DFT results

r2SCAN meta-GGA predicts that the Ti-Fe-Ga compound Ti6FeGa2 (P-62m) has a net magnetization of 0.10 T and a spin polarization at EF of -4 %.